{"compound": "monoclinic YSc₃Se₆", "space_group": "P2₁/m, #11", "system": "hydrogen interstitial, in the growth that favours it most", "method": "r2SCAN with HSE06 band edges", "defect formation energy of the +1 charge state for E_F at the valence band edge [eV]": 0.58, "defect formation energy of the 0 charge state for E_F at the valence band edge [eV]": 1.72, "defect formation energy of the -1 charge state for E_F at the valence band edge [eV]": 2.92}
{"compound": "AgNiSbS3", "space_group": "P212121", "system": "Sr on Ag's site, in the growth that favours it most", "method": "r2SCAN with HSE06 band edges", "defect formation energy of the +1 charge state for E_F at the valence band edge [eV]": 0.40, "defect formation energy of the 0 charge state for E_F at the valence band edge [eV]": 2.07}
{"compound": "rhombohedral Zn₂TeSe", "space_group": "R3m, #160", "system": "vacant tellurium site, in the growth that favours it most", "method": "r2SCAN+rVV10 with HSE06 band edges", "defect formation energy of the +2 charge state for E_F at the valence band edge [eV]": 0.93, "defect formation energy of the 0 charge state for E_F at the valence band edge [eV]": 2.02, "defect formation energy of the -1 charge state for E_F at the valence band edge [eV]": 3.71, "defect formation energy of the -2 charge state for E_F at the valence band edge [eV]": 5.00}
{"compound": "monoclinic PdSe₂O₅", "space_group": "C2/c, #15", "system": "lithium interstitial, in equilibrium with the phases into which the crystal would decompose", "method": "r2SCAN+rVV10 with HSE06 band edges", "remark": "further charges may be stable", "defect formation energy of the +1 charge state for E_F at the valence band edge [eV]": 0.11, "defect formation energy of the 0 charge state for E_F at the valence band edge [eV]": 2.04}
{"compound": "orthorhombic BaMgO₂", "space_group": "Cmcm, #63", "system": "interstitial magnesium, in the growth that favours it most", "method": "r2SCAN with HSE06 band edges", "remark": "further charges may be stable", "defect formation energy of the +2 charge state for E_F at the valence band edge [eV]": -3.24, "defect formation energy of the +1 charge state for E_F at the valence band edge [eV]": 1.06, "defect formation energy of the 0 charge state for E_F at the valence band edge [eV]": 5.68}
{"compound": "MoO3", "space_group": "P63/m", "system": "interstitial H, in equilibrium with the phases into which the crystal would decompose", "method": "r2SCAN with HSE06 band edges", "defect formation energy of the +1 charge state for E_F at the valence band edge [eV]": -1.77, "defect formation energy of the 0 charge state for E_F at the valence band edge [eV]": 1.53}
{"compound": "monoclinic Sr₂(CN₂)Cl₂", "space_group": "C2/m, #12", "system": "interstitial nitrogen, in the growth that favours it most", "method": "r2SCAN with HSE06 band edges", "defect formation energy of the +1 charge state for E_F at the valence band edge [eV]": 1.45, "defect formation energy of the 0 charge state for E_F at the valence band edge [eV]": 4.38, "defect formation energy of the -1 charge state for E_F at the valence band edge [eV]": 7.53, "defect formation energy of the -2 charge state for E_F at the valence band edge [eV]": 11.50}
{"compound": "tetragonal Ag₂ZnSiTe₄", "space_group": "I4̄, #82", "system": "substitutional aluminum on the silicon site, in the growth that favours it most", "method": "r2SCAN+rVV10 with HSE06 band edges", "defect formation energy of the 0 charge state for E_F at the valence band edge [eV]": 0.72, "defect formation energy of the -1 charge state for E_F at the valence band edge [eV]": 0.77}
{"compound": "monoclinic scandium(III) selenide", "space_group": "C2/m, #12", "system": "substitutional zirconium on the scandium site, site 4g at 0 0.33 0, in the growth that favours it most", "method": "r2SCAN with HSE06 band edges", "defect formation energy of the +1 charge state for E_F at the valence band edge [eV]": -1.08, "defect formation energy of the 0 charge state for E_F at the valence band edge [eV]": 0.30}
{"compound": "Ca3SbBO3", "space_group": "P63/mmc", "system": "Si on B's site, in the growth that favours it most", "method": "r2SCAN with HSE06 band edges", "defect formation energy of the +1 charge state for E_F at the valence band edge [eV]": 0.86, "defect formation energy of the 0 charge state for E_F at the valence band edge [eV]": 1.63, "defect formation energy of the -1 charge state for E_F at the valence band edge [eV]": 3.15}
{"compound": "rhombohedral Sr₄Se₃S", "space_group": "R3̄m, #166", "system": "substitutional bromine on the selenium site, site 6c at 0 0 0.25, in the growth that favours it most", "method": "r2SCAN+rVV10 with HSE06 band edges", "defect formation energy of the +1 charge state for E_F at the valence band edge [eV]": -2.95, "defect formation energy of the 0 charge state for E_F at the valence band edge [eV]": 0.09}
{"compound": "perovskite lanthanum lutetium oxide", "system": "interstitial lutetium, in the growth that favours it most", "method": "r2SCAN with HSE06 band edges", "defect formation energy of the +3 charge state for E_F at the valence band edge [eV]": -7.19, "defect formation energy of the +2 charge state for E_F at the valence band edge [eV]": -2.71, "defect formation energy of the +1 charge state for E_F at the valence band edge [eV]": 2.00, "defect formation energy of the 0 charge state for E_F at the valence band edge [eV]": 7.05, "defect formation energy of the -1 charge state for E_F at the valence band edge [eV]": 12.16}
{"compound": "tetragonal BaLa₂ZnO₅", "space_group": "I4/mcm, #140", "system": "substitutional europium on the lanthanum site, in the growth that favours it most", "method": "r2SCAN with HSE06 band edges", "defect formation energy of the +1 charge state for E_F at the valence band edge [eV]": 0.22, "defect formation energy of the 0 charge state for E_F at the valence band edge [eV]": 0.12, "defect formation energy of the -1 charge state for E_F at the valence band edge [eV]": 2.85}
{"compound": "orthorhombic Rb₂AgNbS₄", "space_group": "Fddd, #70", "system": "rubidium antisite on the silver site, in the growth that favours it most", "method": "r2SCAN+rVV10 with HSE06 band edges", "defect formation energy of the +2 charge state for E_F at the valence band edge [eV]": 1.53, "defect formation energy of the +1 charge state for E_F at the valence band edge [eV]": 1.51, "defect formation energy of the 0 charge state for E_F at the valence band edge [eV]": 1.90}
{"compound": "wurtzite ZnO", "space_group": "P63mc", "system": "In on Zn's site, in the growth that favours it most", "method": "r2SCAN with HSE06 band edges", "remark": "further charges may be stable", "defect formation energy of the +1 charge state for E_F at the valence band edge [eV]": -1.91}
{"compound": "monoclinic aluminum selenide", "space_group": "Cc, #9", "system": "selenium antisite on the aluminum site, site 4a at 0.03 0.25 0.5, in the growth that favours it most", "method": "r2SCAN+rVV10 with HSE06 band edges", "defect formation energy of the +3 charge state for E_F at the valence band edge [eV]": 0.62, "defect formation energy of the +1 charge state for E_F at the valence band edge [eV]": 0.78, "defect formation energy of the 0 charge state for E_F at the valence band edge [eV]": 1.31, "defect formation energy of the -1 charge state for E_F at the valence band edge [eV]": 2.35, "defect formation energy of the -2 charge state for E_F at the valence band edge [eV]": 4.37, "defect formation energy of the -3 charge state for E_F at the valence band edge [eV]": 6.68}